DFT results

r²SCAN run on Nb4CoBe (space group P4/mcc) finished: unit cell volume (Z = 2) = 182.5 Å³
PET-OMat-S (machine-learned potential) run on Sc2SbS (space group R-3m) finished: unit cell volume (hexagonal axes, Z = 3) = 256.4 Å³
r²SCAN run on CsBS2 (space group R-3c) finished: unit cell volume (hexagonal axes, Z = 18) = 2244 Å³, volume per atom = 31.16 Å³
r²SCAN run on Sn2O(SO4) (space group C2/m) finished: unit cell volume = 470.4 Å³, number of formula units Z = 4
SevenNet-l3i5 (machine-learned potential) run on Zr3As2 (space group Pnma) finished: unit cell volume = 407.8 Å³, number of formula units Z = 4, volume per atom = 20.39 Å³
PET-OMat-S (machine-learned potential) run on Hf2ZrTi5N4 (space group Amm2) finished: unit cell volume = 328.7 Å³, number of formula units Z = 2
MACE-MPA-0 (machine-learned potential) run on CaHfAg7Hg3 (space group Pm) finished: unit cell volume (12 atoms) = 244.0 Å³
r2SCAN+rVV10 run on LaNiGa (space group C2/m) finished: unit cell volume (Z = 4) = 241.0 Å³
vdW-DF2 run on B1 YN finished: unit cell volume = 123.8 Å³, number of atoms in the cell = 8
r²SCAN run on NaRhRuO4 (space group Pnma) finished: unit cell volume (Z = 4) = 298.2 Å³
r²SCAN run on TaNb5P6 (space group Cm) finished: unit cell volume = 381.7 Å³, number of formula units Z = 2
r2SCANh run on LiTlCl2 (space group I4/mcm) finished: unit cell volume = 385.8 Å³, number of atoms in the cell = 16
r2SCAN+rVV10 run on LiPbBr3 (space group R3c) finished: unit cell volume (hexagonal axes, Z = 6) = 859.8 Å³, volume per atom = 28.66 Å³
r²SCAN run on Cs2RbNbOF5 (space group I4mm) finished: unit cell volume (20 atoms) = 416.2 Å³, volume per atom = 20.81 Å³
GGA-PBE run on wurtzite CdS (space group P6_3mc) finished: unit cell volume = 106.2 Å³, number of atoms in the cell = 4, volume per atom = 26.56 Å³
optB86b-vdW run on CsGaCl4 (space group P2_1/m) finished: unit cell volume = 369.0 Å³, number of formula units Z = 2, volume per atom = 30.75 Å³
HSE run on Ti2Nb3Ni5 (space group P4/mmm) finished: unit cell volume (Z = 1) = 137.3 Å³
r2SCAN+rVV10 run on TiOF (space group P4/mmm) finished: unit cell volume = 31.86 Å³, number of atoms in the cell = 3
SevenNet-0 (machine-learned potential) run on InAl2As3 (space group Cmc2_1) finished: unit cell volume (24 atoms) = 609.8 Å³, volume per atom = 25.41 Å³
r²SCAN run on KNbS2 (space group P6_3/mmc) finished: unit cell volume (Z = 2) = 162.7 Å³, volume per atom = 20.34 Å³
HSE run on Ti2AlN (space group R-3m) finished: unit cell volume (hexagonal axes, Z = 3) = 156.2 Å³
PET-OMAD-S (machine-learned potential) run on ZrNb3C4 (space group R-3m) finished: unit cell volume (hexagonal axes) = 273.6 Å³, number of formula units Z = 3
GGA-PBEsol run on In4AsN3 (space group P-43m) finished: unit cell volume = 145.7 Å³, number of atoms in the cell = 8, volume per atom = 18.21 Å³
r2SCAN+rVV10 run on FeIn2Te4 (space group Cm) finished: unit cell volume = 1408 Å³, number of atoms in the cell = 42, volume per atom = 33.52 Å³
GGA-PBEsol run on La2Co4SbAs3 (space group Amm2) finished: unit cell volume (20 atoms) = 347.1 Å³
r²SCAN run on Cu2ZnSiSe3S (space group Cm) finished: unit cell volume = 324.2 Å³, number of formula units Z = 2
HSE06+D3 run on LaBi3O2Se4 (space group R3m) finished: unit cell volume (hexagonal axes) = 697.8 Å³, number of atoms in the cell = 30
HSE run on CoZrO3 (space group R-3) finished: unit cell volume (hexagonal axes, 30 atoms) = 349.0 Å³
r²SCAN run on Y2RuGe2 (space group P4/mbm) finished: unit cell volume (10 atoms) = 199.0 Å³
r²SCAN run on Ga3AsSb2 (space group Pmm2) finished: unit cell volume = 320.6 Å³, number of atoms in the cell = 12
r²SCAN run on NdMgNi4 (space group F-43m) finished: unit cell volume = 347.5 Å³, number of formula units Z = 4
r²SCAN run on Mn2Hf3S8 (space group C2/m) (remark: doubtful: two programs disagree under PBEsol) finished: unit cell volume = 554.8 Å³, number of formula units Z = 2